DFT results

Compound, Space group, Theory, Result
BeFeN2, I-42d, DFT-r2SCAN, volume of the unit cell (16 atoms) 141.4 Å³
Y4GaSnO, Cmcm, DFT-r2SCAN, volume of the unit cell 675.9 Å³; number of formula units Z 4; volume per atom 24.14 Å³